First-principles data

With r2SCAN+rVV10, we obtain for NaZn13-type BaCu13 a ρ_calc of 8.32 g/cm^3, a signed distance to the hull of all other phases (positive above) of -2 meV atom⁻¹, a cohesive energy (E_coh) of 4.00 eV/atom and a DOS at the Fermi level of 0.32 per eV per atom.
With DFT-r2SCAN, we obtain for NiSb2 in #205 a ρ_calc of 8.13 g/cm^3, a cohesive energy (E_coh) of 3.40 eV/atom and a DOS at the Fermi level of 0.289 per eV per atom. Measurements on NiSb2 (marcasite, Pnnm) find a density of 7.984 g/cm³ (298 K).
Calculations on Br10Hg3Pb4 in #97 with r2SCAN+rVV10 yield a ρ_calc of 6.86 g/cm^3, a signed distance to the hull of all other phases (positive above) of 71 meV atom⁻¹ and a cohesive energy (E_coh) of 2.52 eV/atom.
Calculations on C2H5O2N in #145 with vdW-DF2 yield a ρ_calc of 1.52 g/cm^3.
Calculations on ordered Mg0.5Hg0.5 in #221 with DFT-r2SCAN yield a ρ_calc of 9.09 g/cm^3, a signed distance to the hull of all other phases (positive above) of -28 meV atom⁻¹, a cohesive energy (E_coh) of 1.31 eV/atom and a DOS at the Fermi level of 0.31 per eV per atom.
Calculations on CmB12 in #225 with DFT-r2SCAN yield a ρ_calc of 5.90 g/cm^3, a signed distance to the hull of all other phases (positive above) of 20 meV atom⁻¹, a cohesive energy (E_coh) of 6.24 eV/atom and a DOS at the Fermi level of 0.08 per eV per atom.
Calculations on I2LaS2Y in #13 with r2SCAN+rVV10 yield a ρ_calc of 4.18 g/cm^3, a signed distance to the hull of all other phases (positive above) of 59 meV atom⁻¹ and a cohesive energy (E_coh) of 5.04 eV/atom.
Calculations on BrSe2 in #8 with r2SCAN+D4 yield a ρ_calc of 3.87 g/cm^3 and a signed distance to the hull of all other phases (positive above) of 72 meV atom⁻¹.
With DFT-r2SCAN, we obtain for Ca4H12MgRh3 in #229 a ρ_calc of 4.16 g/cm^3, a cohesive energy (E_coh) of 3.28 eV/atom and a DOS at the Fermi level of 0.158 per eV per atom.
Calculations on Zn(OCN)2 in P-3m1 with r2SCAN+rVV10 yield a ρ_calc of 2.90 g/cm^3, a signed distance to the hull of all other phases (positive above) of 203 meV atom⁻¹ and a cohesive energy (E_coh) of 5.24 eV/atom.
With r2SCAN+rVV10, we obtain for CuSeCl7 in P1 a ρ_calc of 2.87 g/cm^3, a signed distance to the hull of all other phases (positive above) of 61 meV atom⁻¹ and a cohesive energy (E_coh) of 2.30 eV/atom.
Calculations on H5KMnNa2 in #140 with DFT-r2SCAN yield a ρ_calc of 1.85 g/cm^3 and a cohesive energy (E_coh) of 2.18 eV/atom.